First-principles data

1. MoPd8 (I4/mmm): SevenNet-0 (machine-learned potential) volume of the conventional unit cell 278.0 Å³, number of formula units Z 2
2. NiSe (R3m): r2SCAN+rVV10 conventional cell volume (hexagonal axes) 283.1 Å³, number of atoms in the cell 18, volume per atom 15.73 Å³
3. Ag2Au (I4/mmm): PBEsol volume of the unit cell 100.4 Å³, number of formula units Z 2
4. C2H6IBi (Pbca): optB88-vdW volume of the conventional unit cell 1249 Å³, number of formula units Z 8, volume per atom 15.61 Å³
5. Mn2Co2N (P4/mmm): r2SCAN unit cell volume 57.00 Å³, number of atoms in the cell 5, volume per atom 11.40 Å³
6. InF3 (Pm-3m): vdW-DF2 cell volume 77.29 Å³, number of atoms in the cell 4, volume per atom 19.32 Å³
7. BaCu2Ni (R3m): r2SCAN+SOC volume of the unit cell (hexagonal axes) 246.0 Å³, number of atoms in the cell 12
8. In4GaP2Sb3 (R3m): SevenNet-l3i5+D3(BJ) (machine-learned potential) volume of the unit cell (hexagonal axes) 892.7 Å³, number of atoms in the cell 30
9. BaMnZnP2 (I-4m2): r2SCANh volume of the unit cell 216.0 Å³, number of atoms in the cell 10, volume per atom 21.60 Å³
10. lanthanum scandate (P3m1): LDA conventional cell volume 65.81 Å³, number of atoms in the cell 5
11. beta-gallium nitride: LDA unit cell volume (8 atoms) 92.14 Å³
12. LuMnC2 (P63/mmc): PBEsol volume of the unit cell 86.16 Å³, number of formula units Z 2
13. Cd2Zn8S8TeSe (Pm): Stillinger-Weber (force field) cell volume V (20 atoms) 439.6 Å³
14. ZrSnMoSe6 (P-31c): rev-vdW-DF2 conventional cell volume 435.4 Å³, number of atoms in the cell 18
15. Tm2GeTe4 (P1): r2SCAN+rVV10 unit cell volume 2196 Å³, number of atoms in the cell 70, volume per atom 31.37 Å³
16. SmInTe2 (R-3m): r2SCAN cell volume (hexagonal axes, 12 atoms) 413.2 Å³